Simulation summary

formula & space group & theory & result \\
\hline
A15 V3Sb & Pm-3n, no. 223 & r²SCAN & energy above hull 0.0 meV/atom; cohesive energy 4.42 eV/atom; states at Fermi level 0.42 per eV per atom; unenhanced Sommerfeld coefficient 4.00 mJ/(mol K²); density 7.73 g/cm³; formation energy with spin-orbit coupling -0.276 eV/atom \\
Na3RhO4 & P2/c & r²SCAN & energy above hull 18 meV/atom; cohesive energy 3.89 eV/atom; states at Fermi level 0.21 per eV per atom; unenhanced Sommerfeld coefficient 3.92 mJ/(mol K²); density 4.26 g/cm³ \\
Hf5Sn4 & P63/mcm, no. 193 & r²SCAN & vibrational entropy (50 K) 47.7 J/(mol K); vibrational entropy (100 K) 141.3 J/(mol K); vibrational entropy (200 K) 275.4 J/(mol K); vibrational entropy (298 K) 360.0 J/(mol K); vibrational entropy (600 K) 514.8 J/(mol K); vibrational entropy (1000 K) 629.1 J/(mol K) \\
Zr2ZnAs & Amm2 & r²SCAN & energy above hull 56 meV/atom; cohesive energy 4.77 eV/atom; states at Fermi level 0.55 per eV per atom; unenhanced Sommerfeld coefficient 5.16 mJ/(mol K²); density 7.20 g/cm³ \\